Computed values

With HSE06, we obtain for barium carbodiimide [I4/mcm, tetragonal] a magnetic moment per formula unit of 0.00 μB.

With PBE+U, we obtain for MnNiAlO4 (manganese nickel aluminum oxide) [Imma, orthorhombic] (remark: another spin order may be lower) a total spin moment per formula unit of 6.00 μB.

With PBE0, we obtain for weberite Na2NiCrF7 a net moment per formula unit of 5.00 μB.

Calculations on Li2CaO (lithium calcium oxide) [P4/nmm, tetragonal] with r2SCAN yield a M_tot of 0.00 μB per formula unit.

Calculations on PbTiS2 (lead titanium sulfide) [R-3m, rhombohedral] with r2SCAN (remark: the magnetic order is undecided) yield a total magnetic moment of 0.49 μB per formula unit.

Calculations on LuScFe8B2 (lutetium scandium iron boride) [P6/mmm, hexagonal] with r2SCAN yield a net magnetic moment of 16.70 μB/formula unit.

Calculations on Sc2Ti2O7 [C2/m] with r²SCAN+D4 yield a magnetic moment of 0.00 μB per formula unit.

Calculations on NiAl2S4 [P-3m1] with r2SCAN (remark: the magnetic order is undecided) yield a magnetic moment per formula unit of 2.00 μB.

Calculations on CsFeF3 (cesium iron fluoride) [C2/c, monoclinic] with r²SCAN+U yield a magnetic moment of 1.33 μB per formula unit.

With r²SCAN+rVV10, we obtain for Cs8In11I [R-3c] a total magnetic moment of 0.00 μB/formula unit.

Calculations on Cs2KMoBrF5 [I4mm, tetragonal] with PBEsol+SOC (remark: another spin order may be lower) yield a total spin moment of 2.99 μB/formula unit.

With HSE06, we obtain for BaAl2SiS6 [P1, triclinic] a total magnetic moment per formula unit of 0.00 μB.

With PBEsol, we obtain for PtGe64 [R-3m] a net magnetic moment of 0.00 μB/formula unit.

Calculations on MnNi3N (manganese nickel nitride) [P4/mmm, tetragonal] with PBEsol yield a total magnetic moment per formula unit of 3.71 μB.

Calculations on K4FeOsRu2O12 [R3m, rhombohedral] with r2SCAN (remark: doubtful; another spin order may be lower) yield a magnetic moment of 9.24 μB/formula unit.

Calculations on ScMnGe (scandium manganese germanide) [P4/nmm, tetragonal] with r2SCAN yield a total spin moment of 0.00 μB per formula unit.

With r2SCAN, we obtain for Sm2MgSe4 [Fd-3m] (remark: 4f moments left out) a total magnetization per formula unit of 0.00 μ_B.

With r2SCAN, we obtain for Sr5GeP2 [I-4] (remark: the magnetic order is undecided) a total magnetic moment of 0.25 μB per formula unit.

With r2SCAN, we obtain for GdTiSbO6 [P312, trigonal] (remark: the magnetic order is undecided) a total spin moment per formula unit of 7.00 μB.

With r²SCAN+rVV10, we obtain for Ag2BiTeI3 [Pm, monoclinic] a magnetic moment of 0.00 μB per formula unit.

Calculations on La2TaO5(OH) [P21] with HSE06 yield a total spin moment of 0.00 μB per formula unit.

Calculations on Ag2ZnP2S6 [C2/c, monoclinic] with HSE06+D3 yield a total magnetic moment of 0.00 μB/formula unit.

With r²SCANh, we obtain for GaAlO3 [Pna21] a total magnetization per formula unit of 0.00 μ_B.

Calculations on Mn2AlSi (manganese aluminum silicide) [I4/mmm, tetragonal] with r2SCAN yield a net moment of 0.00 μB/formula unit.

With HSE06, we obtain for Np2Ni2In intermetallic [P4/mbm, tetragonal] (remark: not the ground state) a net moment per formula unit of 7.92 μB.

With r2SCAN, we obtain for Ta2Ir3B5 (tantalum iridium boride) [Imm2, orthorhombic] a M_tot of 0.00 μB per formula unit.

Calculations on Zn3HfS5 (zinc hafnium sulfide) [P3m1, trigonal] with r²SCAN+rVV10 yield a net moment of 0.00 μB/formula unit.

With r2SCAN, we obtain for Cr5FeIr2N2 (chromium iron iridium nitride) [I4/mmm, tetragonal] (remark: doubtful: two programs disagree under PBEsol; another spin order may be lower) a magnetic moment per formula unit of 9.66 μB.

With r2SCAN, we obtain for MnSn4Te4Se [I4, tetragonal] (remark: another spin order may be lower) a total spin moment per formula unit of 5.00 μB.

With PBE+U, we obtain for Eu2Mn12P7 (europium manganese phosphide) [P-6, hexagonal] (remark: another spin order may be lower) a total spin moment per formula unit of 4.14 μB.

Calculations on Ti12GaSn3 intermetallic [Pmmm, orthorhombic] with r2SCAN yield a magnetic moment per formula unit of 2.96 μB.

With r2SCAN, we obtain for Ca2Cu6Pt7AuO24 [P-1, triclinic] (remark: the magnetic order is undecided) a M_tot of 4.98 μB per formula unit.